Computed values

| compound | symmetry | theory | result |
|---|---|---|---|
| ordered BaSe$_{0.2}$S$_{0.8}$ | Immm | r2SCAN+rVV10 | effective mass of holes in the b direction 0.44 m_e; m$_{h}$* along a 2.0 m_e; m*$_{h}$,∥c 2.3 m_e |
| MgV$_{3}$O(PO$_{4}$)$_{3}$ | P2$_{1}$ | r2SCAN+U | effective mass of holes in the b direction 4.8 m_e; hole effective mass at 4° from the a axis 46 m_e |
| Tl$_{2}$BiFeO$_{6}$ | C2/c | r2SCAN+U | effective mass of holes in the b direction 3.5 m_e; m$_{h}$* (16° from c*) 5.2 m_e; hole effective mass at 16° from the a axis 11 m_e |
| K$_{2}$ZrBr$_{2}$Cl$_{4}$ | C2/m | r2SCAN+rVV10 | hole effective mass at 6° from the normal to the bc plane 2.4 m_e; hole effective mass at 6° from the c axis 5.4 m_e; effective mass of holes in the b direction 5.9 m_e |
| Li3Tl3CrBr8 | C2/m | r2SCAN+U+rVV10 | m$_{h}$* along a 1.8 m_e; effective mass of holes in the b direction 6.8 m_e; effective hole mass along the ab-plane normal 17 m_e |
| Ca$_{4}$N$_{2}$ClF | R-3m | DFT-r2SCAN | m$_{h}$* (ab plane) 4.2 m_e; m*$_{h}$,∥c 38 m_e |
| GaAlSe3 | Cc | r2SCAN+rVV10 | hole effective mass at 6° from the c axis 0.46 m_e; effective mass of holes in the b direction 3.6 m_e; hole effective mass at 6° from the normal to the bc plane 8.1 m_e |
| KGaW$_{2}$O$_{8}$ | P-3m1 | DFT-r2SCAN | m$_{h}$* (ab plane) 2.6 m_e; m*$_{h}$,∥c 3.7 m_e |
| Tl2PuGeSe4 | P2/m | r2SCAN+rVV10 | effective mass of holes in the b direction 0.41 m_e; hole effective mass along [101] 0.41 m_e; hole mass along an axis tilted 5° from [10−1] 4.2 m_e |
| CdGa2TeSe3 | P1 | r2SCAN+rVV10 | hole mass along an axis tilted 11° from [11−1] 0.27 m_e; hole effective mass m$_{h}$* at 13° from the b* axis 1.4 m_e; hole mass along an axis tilted 23° from [101] 3.0 m_e |
| Li2AgUBr8 | P-1 | r2SCAN+U | m$_{h}$* (20° from c*) 1.6 m_e |
| BeGeP$_{2}$ | I-42d | DFT-r2SCAN | m$_{h}$* (ab plane) 0.36 m_e; m*$_{h}$,∥c 0.39 m_e |
| RbMnNpBr$_{6}$ | P-31c | r2SCAN+U+rVV10 | m$_{h}$* (ab plane) 42 m_e |
| BaZrSi2O7 | C2 | DFT-r2SCAN | hole mass along an axis tilted 18° from [101] 2.0 m_e; effective mass of holes in the b direction 3.7 m_e; hole mass along an axis tilted 5° from [10−1] 8.3 m_e |
| AlAs3O9 | Cc | DFT-r2SCAN | hole effective mass at 10° from the normal to the bc plane 2.4 m_e; hole effective mass at 10° from the c axis 44 m_e |
| Rb2TlNbS4 | I-4 | r2SCAN+rVV10 | m$_{h}$* (ab plane) 3.0 m_e; m*$_{h}$,∥c 2.5 m_e |
| K$_{2}$MnGeF$_{6}$ | R-3 | r2SCAN+U | m$_{h}$* (ab plane) 1.5 m_e; m*$_{h}$,∥c 11 m_e |
| CsLiRuCl6 | P312 | r2SCAN+rVV10 | m$_{h}$* (ab plane) 8.6 m_e; m*$_{h}$,∥c 28 m_e |
| RbAmPS$_{4}$ | P2$_{1}$/m | r2SCAN+rVV10 | effective mass of holes in the b direction 1.7 m_e |
| PbCo$_{2}$V$_{2}$O$_{8}$ | I4$_{1}$cd | r2SCAN+U | m$_{h}$* (ab plane) 22 m_e; m*$_{h}$,∥c 4.5 m_e |
| RaCeO$_{3}$ | Imma | DFT-r2SCAN | m$_{h}$* along a 1.2 m_e; m*$_{h}$,∥c 1.4 m_e; effective mass of holes in the b direction 2.0 m_e |
| GaGeAsS | P3m1 | r2SCAN+rVV10 | m$_{h}$* (ab plane) 1.7 m_e; m*$_{h}$,∥c 0.16 m_e |
| Ca2B5O9Cl·H2O | Cc | DFT-r2SCAN | hole mass along an axis tilted 8° from [10−1] 4.9 m_e; effective mass of holes in the b direction 20 m_e; hole effective mass at 21° from the a axis 27 m_e |
| Li$_{4}$VTe$_{3}$O$_{12}$ | P2 | DFT-r2SCAN | hole mass along an axis tilted 5° from [10−1] 10 m_e; effective mass of holes in the b direction 37 m_e |